DFT results

Crystal  Symmetry  Functional  Result
copper nickel manganese oxide (Cu2NiMn3O8)  R-3m  r2SCAN+U  cell volume (hexagonal axes) 427.1 Å³; number of formula units Z 3; volume per atom 10.17 Å³
AuLaOTe  P4/nmm  r2SCAN  cell volume (Z = 2) 176.8 Å³
FeSi-type GaPd  -  PBEsol  cell volume 116.1 Å³; number of atoms in the cell 8
Cu-Ga compound Cu3Ga  Fm-3m  r2SCAN  cell volume 194.4 Å³; number of atoms in the cell 16